{"compound": "tetragonal Ta3Mo5", "space_group": "P4/mmm", "system": "spin-orbit: if heavy", "method": "the Boltzmann equation for a metal (r²SCAN, scaled by Ziman's formula, with PBEsol's spin-orbit correction)", "r2SCAN Ziman electron-phonon resistivity at 77 K, SOC-corrected where applicable [μΩ cm]": 0.71}
{"compound": "hexagonal ZrReSi", "space_group": "P-62m", "system": "spin-orbit: if heavy", "method": "the Boltzmann equation for a metal (r²SCAN, scaled by Ziman's formula, with PBEsol's spin-orbit correction)", "r2SCAN Ziman electron-phonon resistivity at 77 K, SOC-corrected where applicable [μΩ cm]": 6.61}